## Ni1 P2 W1 (space group P63/mmc)
r2SCAN meta-GGA results
cell volume: 107.4 Å³
number of formula units Z: 2

## Ba3 Ca2 O6 Sr1 (space group P-62m)
rigid-ion Morse (force field) results
unit cell volume (12 atoms): 210.6 Å³

## Mg3ZnO4 (space group Cm)
rigid-ion Morse (force field) results
volume of the conventional unit cell: 191.2 Å³
number of formula units Z: 2

## Al4 Ni1 Pt1 Ru2 (space group P4mm)
DFT (PBEsol) results
unit cell volume: 104.8 Å³
number of atoms in the cell: 8